Computed values

formula  symmetry  system  theory  remark  result
beta-Si3N4  P63/m  B on Si's site next to B on Si's site  HSE06  the host may rearrange around B_Si–B_Si(0)  complex binding energy (positive = bound) for neutral defects 1.16 eV
BaN$_2$Si  Cmce, no. 64  holes in the valence band  HSE06 with spin–orbit coupling  -  thermoelectric power at 600 K and a carrier density of 1e+18 cm⁻³ 676 μV/K; thermoelectric power at 600 K and a carrier density of 1e+19 cm⁻³ 478 μV/K; thermoelectric power at 600 K and a carrier density of 1e+20 cm⁻³ 290 μV/K; thermoelectric power at 600 K and a carrier density of 1e+21 cm⁻³ 134 μV/K